Computed values

## Zr2PtS6 (P-3m1)
vdW-DF3-opt1 results
cell volume: 186.7 Å³
number of formula units Z: 1

## W$_4$Mn$_3$Fe$_5$ (P$\bar{6}$m2)
r²SCAN results
cell volume: 152.8 Å³
number of formula units Z: 1

## Ga3Ge (I4/mmm)
r²SCAN results
cell volume: 146.3 Å³
number of formula units Z: 2

## AlIn5PAs5 (Pm)
r²SCAN results
cell volume (Z = 1): 323.6 Å³